DFT results

## CsRb2Ba2Br7 (Imm2)
r2SCAN results
r²SCAN energy gap without spin-orbit interaction: 4.81 eV

## Ba3WO5Cl2 (Cmcm)
r2SCAN results
stiffness coefficient c44: 6.1 GPa
stiffness coefficient c55: 19.8 GPa
stiffness coefficient c66: 16.1 GPa

## ordered CuAl0.5Ga0.5Te2 (I-4)
PBEsol+U results
hole conductivity effective mass (directional harmonic mean): 0.202 m₀
VRH shear modulus G: 25.67 GPa
Hill Young's modulus EH: 66.71 GPa
highest Gamma-point phonon wavenumber of the calculated cell: 304.2 cm^-1
formation energy referenced to the I-42d phases of CuAlTe2 and CuGaTe2: 0.894 meV per atom
ν (Hill average): 0.299

## Cu2HgSiS4 (Pmn2_1), (010) facet, outermost layer 2 S, subsurface 2 Cu
r2SCAN results
surface energy: 0.22 J/m2

## AgCuCdSnSe4 (I-4)
PET-OMat-S (machine-learned potential) results
E_form: -0.36 eV/atom

## ThPtAl (P-62m)
r2SCAN results
Fermi-level density of states g(EF) in the presence of SOC: 0.26 per eV per atom

## Fe5AlSi4 (P4/mmm)
PBEsol+SOC results
density of states N(E) averaged over approximately EF ± 0.2 eV: 0.351 states/eV per atom

## ScGaAl2N4 (P-42m)
HSE06 results
computed minimum direct band gap: 4.726 eV

## Tl2TeI4Cl2 (C2/m)
r2SCAN+rVV10 results
I quadrupolar coupling magnitude: 867 MHz
highest pure quadrupole resonance frequency of iodine: 259 MHz
main component Vzz of the EFG tensor at Cl: 16.3 ×10²¹ V/m²
ηQ(Cl): 0.12
Cl quadrupolar coupling magnitude: 32.3 MHz
highest pure quadrupole resonance frequency of chlorine: 16.2 MHz

## WNi2Rh (Pmmn)
r2SCAN results
worst-axis resistivity scaling figure of merit ρ0 × λ: 18.8 ×10⁻¹⁶ Ω m²

## C12H10CdN2O8 (P2/c), N vacancy
DD-RSH-CAM results
(+/0) charge transition level above the VBM: 2.92 eV
(+/0) charge transition level below the CBM: 2.33 eV
(0/-) charge transition level above the VBM: 4.20 eV
(0/-) charge transition level below the CBM: 1.05 eV

## LaRh(010) on top of trigonal La2O3(0001)
r2SCAN+rVV10 with HSE06 band edges results
remark: this method failed a lab check: a barrier's change between two metals on one substrate
electron injection barrier: 1.45 eV
hole injection barrier: 3.82 eV

## Fe7Al (Fm-3m)
OFR2 results
E_form: 0.01 eV/atom

## Y6WO12 (R-3), Zr substitutional on Y, in the growth environment that most promotes this defect
r2SCAN with HSE06 band edges results
remark: further charges may be stable
E_form at the VBM (q = +1): -3.15 eV
E_form at the VBM (q = 0): 0.23 eV

## MgAg7Al4 (P-3m1)
r2SCAN results
Ag–Al nearest-neighbor distance: 2.70 Å
Mg–Ag nearest-neighbor distance: 2.75 Å

## Mg3PtAu2Ga3 (P-62m)
r2SCAN results
imaginary part of the interband dielectric function at 3 eV: 11
imaginary part of the interband dielectric function at 5 eV: 5.2

## Sr6SnO8 (Fm-3m)
r2SCAN results
mean LO phonon frequency ωLO: 59 meV

## Ca3Y4Te8 (C2/m)
HSE06 results
computed band-gap energy (incl. SOC): 0.00 eV

## CaRu2AsP (I4mm)
r2SCAN results
main component Vzz of the EFG tensor at P: 4.60 ×10²¹ V/m²
ηQ(P): 0.00

## ordered Mg1.5Hg0.5Au (P4/mmm)
PBEsol results
E_form: -0.51 eV/atom

## Sr6Ca5Mg (Immm)
r2SCAN results
E above hull: 50 meV per atom
atomization energy per atom: 1.88 eV/atom
density: 2.19 g/cm3

## Ti5VGa3 (P63/mcm)
r2SCAN results
per-atom electron population of the occupied Ti(3d) states: 2.9
centre of gravity of the occupied Ti 3d states with respect to the Fermi energy: -1.45 eV
per-atom electron population of the occupied V(3d) states: 3.8
centre of gravity of the occupied V 3d states with respect to the Fermi energy: -1.66 eV
per-atom electron population of the occupied Ga(4s) states: 1.2
centre of gravity of the occupied Ga 4s states with respect to the Fermi energy: -6.91 eV

## CuHAsO4·H2O (P-1)
r2SCAN+U+rVV10 results
net spin moment: 0.00 μB/atom

## MgAl2Si6O16 (P1)
r2SCAN shifted to the HSE06 gap results
n∞: 1.46
electronic dielectric constant: 2.14
refractive index at 589 nm: 1.47
Δn (long-wavelength limit): 0.017
double refraction for 589 nm light: 0.018
Abbe number: 81